Computed values

- Sr5Bi3 [P6_3/mcm]: r²SCAN+rVV10 (remark: may be too low, without LO-TO splitting) ω_max 156 cm-1
- HfBe5 [P6/mmm]: DFT (r2SCAN) avg. Bader vol. (Hf) 14.4 Å³, avg. Bader vol. (Be) 9.3 Å³
- Li2GaAlSe4 [I-4]: r²SCAN shifted to the HSE06 gap ordinary index n_o at 589 nm (E ⊥ c) 2.34, n (E ∥ c, λ = 589 nm) 2.37
- CuS2(100) (Pa-3)/YbHg(100) (Pm-3m): r²SCAN+rVV10 work per unit area to separate the interface into two free surfaces 4.39 J m⁻², shortest distance across the interface 2.60 Å, V_CPD 2.03 eV
- C13H16N2O6S [P1]: r²SCAN+rVV10 ΔE_hull 300 meV per atom, cohesion energy 4.68 eV atom⁻¹, mass density 1.59 g/cc
- Pd6SiSb2 [P-62m]: DFT (r2SCAN) absorptive part of the interband relative permittivity at 3 eV 12, absorptive part of the interband relative permittivity at 5 eV 6.7
- MgNiGe2 [Cmcm]: DFT (r2SCAN) magnitude of the Ni quadrupole coupling constant 1.78 MHz, position of the highest-frequency peak in the nickel NQR spectrum 0.900 MHz, principal component of the electric field gradient at the germanium site 7.88 ×10²¹ V/m², Ge quadrupolar asymmetry parameter η_Q 0.05, magnitude of the Ge quadrupole coupling constant 37.3 MHz, position of the highest-frequency peak in the germanium NQR spectrum 6.22 MHz
- Sc5SbSe5 [C2/m], (100) slab, 11.5 Å film: DFT-LDA DOS near E_F (about ±0.2 eV) 0.569 states/eV per atom
- tetragonal PbTiO3 [P4mm], F on O's site, site 1b at 0.5 0.5 0.84: r²SCAN with HSE06 band edges (remark: further charges may be stable) E_ZPL (hole capture, initial charge 0) 2.54 eV, relaxation energy E_rel (hole capture, initial charge 0) 0.78 eV, mean energy of the phonons coupled to hole capture by a centre of charge 0 82 meV, lower limit of the Huang-Rhys parameter for hole capture at q = 0 9.5, classical barrier ΔE_b for non-radiative hole capture in the 0 charge state 1.00 eV, luminescence band maximum for radiative capture of a hole by the defect with charge 0 1.76 eV
- CrPSe3S [C2/m]: r²SCAN+rVV10 shifted to the HSE06 gap refractive index in the long-wavelength limit 2.84, high-frequency dielectric constant 8.09, n(589 nm) 3.38, Δn(λ → ∞) 0.486, double refraction for 589 nm light 0.906, threshold energy for direct absorption of 1 per micrometer 1.80 eV
- CuFeTeO6 [P4_2nm]: r²SCAN+U and HSE06 elastic constant C11 252 GPa, elastic constant C12 166 GPa, elastic constant C13 138 GPa, elastic constant C33 406 GPa, elastic constant C44 105 GPa, elastic constant C66 174 GPa
- La4MnOS6 [P6_3mc]: hybrid DFT (HSE06) theoretical E_g^dir 3.30 eV
- Co2CuAl [P4/mmm], on the lattice of Ru2CuAl: DFT (PBEsol) incompressibility 84 GPa
- NaTlRaO3 [C2/c]: hybrid DFT (HSE06) theoretical bandgap energy 2.2 eV
- AgPdZn2 [P4/mmm]: PET-OMAD-S (machine-learned potential) (remark: doubtful: it relaxed to a cell whose proportions differ from the given one's by over 8%) wavenumber of the lowest-lying optical phonon at the Brillouin zone centre (negative if imaginary) 109.8 cm-1
- Fr2NiCl4 [I4/mmm]: r²SCAN+U+rVV10 ΔE_f -1.7 eV atom⁻¹